DFT results

| Compound | Symmetry | Functional | Result |
|---|---|---|---|
| KBaAu2H6 | C2/c | r2SCAN meta-GGA | states at the Fermi level per eV per atom of its element (Ba 5d) 1.10; states at the Fermi level per eV per atom of its element (Au 5d) 0.043; states at the Fermi level per eV per atom of its element (H 1s) 0.058 |
| Nb2Pt9Zn | P4/mmm | r2SCAN meta-GGA | states at the Fermi level per eV per atom of its element (Nb 4d) 0.45; states at the Fermi level per eV per atom of its element (Pt 5d) 0.15; states at the Fermi level per eV per atom of its element (Zn 3d) 0.001 |
| cubic MgZrIrPd intermetallic | No. 216 | r2SCAN meta-GGA | states at the Fermi level per eV per atom of its element (Zr 4d) 0.66; states at the Fermi level per eV per atom of its element (Ir 5d) 0.39; states at the Fermi level per eV per atom of its element (Pd 4d) 0.28 |
| cubic gallium germanide (Ga3Ge) | No. 225 | r2SCAN meta-GGA | states at the Fermi level per eV per atom of its element (Ga 4s) 0.12; states at the Fermi level per eV per atom of its element (Ga 4p) 0.30; states at the Fermi level per eV per atom of its element (Ge 4s) 0.080; states at the Fermi level per eV per atom of its element (Ge 4p) 0.36 |
| cubic PdCuAg2 intermetallic | No. 216 | r2SCAN meta-GGA | states at the Fermi level per eV per atom of its element (Pd 4d) 0.23; states at the Fermi level per eV per atom of its element (Cu 3d) 0.082; states at the Fermi level per eV per atom of its element (Ag 4d) 0.043 |
| EuRhAl4Si2 | P4/mmm | r2SCAN meta-GGA | states at the Fermi level per eV per atom of its element (Eu 5d) 0.22; states at the Fermi level per eV per atom of its element (Eu 4f) 0.37; states at the Fermi level per eV per atom of its element (Rh 4d) 0.12; states at the Fermi level per eV per atom of its element (Al 3p) 0.21; states at the Fermi level per eV per atom of its element (Si 3p) 0.17 |
| orthorhombic nickel gallium boride (Ni5GaB2) | No. 71 | r2SCAN meta-GGA | states at the Fermi level per eV per atom of its element (Ni 3d) 0.44; states at the Fermi level per eV per atom of its element (Ga 4s) 0.046; states at the Fermi level per eV per atom of its element (Ga 4p) 0.34; states at the Fermi level per eV per atom of its element (B 2p) 0.23 |
| CaSnGe | P3m1 | r2SCAN meta-GGA | states at the Fermi level per eV per atom of its element (Ca 3d) 0.032; states at the Fermi level per eV per atom of its element (Sn 5s) 0.026; states at the Fermi level per eV per atom of its element (Sn 5p) 0.050; states at the Fermi level per eV per atom of its element (Ge 4s) 0.022; states at the Fermi level per eV per atom of its element (Ge 4p) 0.060 |
| cubic tantalum copper nitride (Ta4Cu2N) | No. 227 | r2SCAN meta-GGA | states at the Fermi level per eV per atom of its element (Ta 5d) 0.62; states at the Fermi level per eV per atom of its element (Cu 3d) 0.12; states at the Fermi level per eV per atom of its element (N 2p) 0.087 |
| tetragonal niobium nickel arsenide (NbNi4As2) | No. 136 | r2SCAN meta-GGA | states at the Fermi level per eV per atom of its element (Nb 4d) 1.31; states at the Fermi level per eV per atom of its element (Ni 3d) 0.82; states at the Fermi level per eV per atom of its element (As 4s) 0.040; states at the Fermi level per eV per atom of its element (As 4p) 0.17 |
| rhombohedral La4ZnAl2 intermetallic | No. 166 | r2SCAN meta-GGA | states at the Fermi level per eV per atom of its element (La 5d) 1.16; states at the Fermi level per eV per atom of its element (La 4f) 0.083; states at the Fermi level per eV per atom of its element (Zn 3d) 0.011; states at the Fermi level per eV per atom of its element (Al 3p) 0.57 |
| BaMgAuZn2 | Imm2 | r2SCAN meta-GGA | states at the Fermi level per eV per atom of its element (Ba 5d) 1.03; states at the Fermi level per eV per atom of its element (Au 5d) 0.052; states at the Fermi level per eV per atom of its element (Zn 3d) 0.006 |
| monoclinic Ba3PdGa2 intermetallic | No. 15 | r2SCAN meta-GGA | states at the Fermi level per eV per atom of its element (Ba 5d) 0.49; states at the Fermi level per eV per atom of its element (Pd 4d) 0.14; states at the Fermi level per eV per atom of its element (Ga 4s) 0.014; states at the Fermi level per eV per atom of its element (Ga 4p) 0.45 |
| tetragonal yttrium copper germanide (YCu2Ge2) | No. 139 | r2SCAN meta-GGA | states at the Fermi level per eV per atom of its element (Y 4d) 0.38; states at the Fermi level per eV per atom of its element (Cu 3d) 0.080; states at the Fermi level per eV per atom of its element (Ge 4s) 0.017; states at the Fermi level per eV per atom of its element (Ge 4p) 0.22 |
| Ni8CuB2 | C2/m | r2SCAN meta-GGA | states at the Fermi level per eV per atom of its element (Ni 3d) 1.12; states at the Fermi level per eV per atom of its element (Cu 3d) 0.29; states at the Fermi level per eV per atom of its element (B 2p) 0.17 |
| rhombohedral europium platinum hydride (EuPtH6) | No. 166 | r2SCAN meta-GGA | states at the Fermi level per eV per atom of its element (Eu 5d) 0.005; states at the Fermi level per eV per atom of its element (Eu 4f) 0.29; states at the Fermi level per eV per atom of its element (Pt 5d) 0.003; states at the Fermi level per eV per atom of its element (H 1s) 0.001 |
| orthorhombic HfCo6Zn6 intermetallic | No. 71 | r2SCAN meta-GGA | states at the Fermi level per eV per atom of its element (Hf 5d) 0.95; states at the Fermi level per eV per atom of its element (Co 3d) 0.43; states at the Fermi level per eV per atom of its element (Zn 3d) 0.009 |
| hexagonal Hf3RhAu2Al3 intermetallic | No. 189 | r2SCAN meta-GGA | states at the Fermi level per eV per atom of its element (Hf 5d) 0.65; states at the Fermi level per eV per atom of its element (Rh 4d) 0.28; states at the Fermi level per eV per atom of its element (Au 5d) 0.11; states at the Fermi level per eV per atom of its element (Al 3p) 0.26 |
| tetragonal barium copper aluminum germanide (Ba2Cu3AlGe4) | No. 115 | r2SCAN meta-GGA | states at the Fermi level per eV per atom of its element (Ba 5d) 0.37; states at the Fermi level per eV per atom of its element (Cu 3d) 0.17; states at the Fermi level per eV per atom of its element (Al 3p) 0.087; states at the Fermi level per eV per atom of its element (Ge 4s) 0.034; states at the Fermi level per eV per atom of its element (Ge 4p) 0.52 |
| monoclinic Sr6RhAg2 intermetallic | No. 14 | r2SCAN meta-GGA | states at the Fermi level per eV per atom of its element (Sr 4d) 0.55; states at the Fermi level per eV per atom of its element (Rh 4d) 0.12; states at the Fermi level per eV per atom of its element (Ag 4d) 0.016 |
| TlAgMn2Br8 | P-3 | r²SCAN+U+rVV10 | states at the Fermi level per eV per atom of its element (Tl 6s) 0.002; states at the Fermi level per eV per atom of its element (Tl 6p) 0.004; states at the Fermi level per eV per atom of its element (Ag 4d) 0.15; states at the Fermi level per eV per atom of its element (Mn 3d) 0.076; states at the Fermi level per eV per atom of its element (Br 4p) 0.21 |
| monoclinic titanium cobalt telluride (Ti3CoTe) | No. 11 | r2SCAN meta-GGA | states at the Fermi level per eV per atom of its element (Ti 3d) 0.79; states at the Fermi level per eV per atom of its element (Co 3d) 0.32; states at the Fermi level per eV per atom of its element (Te 5s) 0.009; states at the Fermi level per eV per atom of its element (Te 5p) 0.068 |
| NiAs-type chromium monotelluride | - | r2SCAN meta-GGA | states at the Fermi level per eV per atom of its element (Cr 3d) 0.39; states at the Fermi level per eV per atom of its element (Te 5s) 0.038; states at the Fermi level per eV per atom of its element (Te 5p) 0.27 |
| orthorhombic yttrium gold oxide (Y3AuO) | No. 63 | r2SCAN meta-GGA | states at the Fermi level per eV per atom of its element (Y 4d) 1.05; states at the Fermi level per eV per atom of its element (Au 5d) 0.11; states at the Fermi level per eV per atom of its element (O 2p) 0.036 |